DFT results

Al₃P₂As (C222, no. 21), at p = 4.5 GPa by DFT (r2SCAN) → frequency of the lowest Γ-point optical mode (negative values denote imaginary frequencies) 107.5 cm-1, lattice thermal conductivity (κxx + κyy + κzz)/3 at 300 K 49.36 W m⁻¹ K⁻¹, mean κ_lat of the monoisotopic crystal at T = 300 K 49.36 W m⁻¹ K⁻¹